Calculated properties

Zr2CN [P4/mmm] by LDA -> cell volume 48.40 Å³, number of atoms in the cell 4
CsMnFeO6 (cesium manganese iron oxide) [P312] by PET-OMat-S (machine-learned potential) -> unit cell volume (9 atoms) 146.7 Å³, volume per atom 16.30 Å³
Ba2SnTiO6 (barium tin titanium oxide) [Fm-3m] by PBE -> volume of the unit cell (40 atoms) 550.9 Å³
Ag3NiAl4 intermetallic [P4/mmm] by HSE06 -> unit-cell volume (8 atoms) 123.1 Å³
Ra2SH2 [I4/mmm] by vdW-DF2 -> cell volume (10 atoms) 269.4 Å³
ScInS2 (scandium indium sulfide) [P63/mmc] by r²SCAN -> conventional cell volume 180.2 Å³, number of formula units Z 2
Li3Cd2RhO6 (lithium cadmium rhodium oxide) [C2/m] by r²SCAN -> conventional cell volume 259.9 Å³, number of formula units Z 2, volume per atom 10.83 Å³
Y2PdCuAl4 [Amm2] by HSE06 -> volume of the conventional unit cell (16 atoms) 296.5 Å³, volume per atom 18.53 Å³
La2RhAgC [P4/mmm] by r²SCAN -> volume of the unit cell (5 atoms) 112.1 Å³
TmSc4Ag5 intermetallic [P4/mmm] by r²SCAN -> cell volume (Z = 1) 204.3 Å³
BaCdS2 (barium cadmium sulfide) [R-3m] by PET-OMat-S (machine-learned potential) -> conventional cell volume (hexagonal axes, Z = 3) 479.0 Å³, volume per atom 39.91 Å³
Sn4TiS4Se6 [P3m1] by LDA -> unit-cell volume (15 atoms) 339.9 Å³
CsCu4As3 [P4/mmm] by PET-OMat-S (machine-learned potential) -> unit cell volume 168.4 Å³, number of atoms in the cell 8, volume per atom 21.05 Å³
Sc3BiO6 (scandium bismuth oxide) [R3] by PBEsol -> volume of the unit cell (hexagonal axes, 30 atoms) 375.9 Å³
magnesium oxide by r2SCAN+D3(BJ) -> unit-cell volume (8 atoms) 72.75 Å³
BaLaCuS2Te [Cmcm] by PBEsol -> cell volume (24 atoms) 685.8 Å³
manganese diboride [Cmmm] by r2SCAN+rVV10 (remark: not the ground state) -> unit-cell volume 46.61 Å³, number of formula units Z 2
Au2AgIn intermetallic [P3m1] by PET-OMAD-S (machine-learned potential) -> unit cell volume 72.71 Å³, number of formula units Z 1, volume per atom 18.18 Å³
Zr3PtO [Cmcm] by r²SCAN -> unit cell volume (20 atoms) 341.2 Å³
Cu [I4/mmm] by r²SCAN -> unit cell volume (2 atoms) 23.06 Å³
Cs8(N3)7(OH) [Pmm2] by r²SCAN -> cell volume 689.4 Å³, number of formula units Z 1, volume per atom 22.24 Å³
calcium metavanadate [C2/m] by revPBE+D3 (remark: it relaxed far from the starting structure) -> unit cell volume 223.9 Å³, number of formula units Z 2
ZrWGe (zirconium tungsten germanide) [P4/nmm] by r²SCAN -> unit cell volume (Z = 2) 106.3 Å³
TiBi2S6 (titanium bismuth sulfide) [Fdd2] by PBEsol -> unit cell volume 2199 Å³, number of formula units Z 8, volume per atom 30.54 Å³